formula & symmetry & theory & result \\
\hline
Na$_2$Tl$_2$Se$_3$ & C2/m & r2SCAN+rVV10 & volume of the conventional unit cell 426.2 Å³; number of atoms in the cell 14 \\
V$_2$MoRe & Fm$\bar{3}$m & r2SCAN & volume of the unit cell (16 atoms) 224.2 Å³ \\
Cu$_{27}$Se$_{20}$ & P$\bar{4}$ & r2SCAN+rVV10 & volume of the conventional unit cell 852.6 Å³; number of formula units Z 1; volume per atom 18.14 Å³ \\
Ni$_5$Si$_3$ & P6$_3$/mcm & r2SCAN & unit-cell volume (Z = 2) 177.9 Å³; volume per atom 11.12 Å³ \\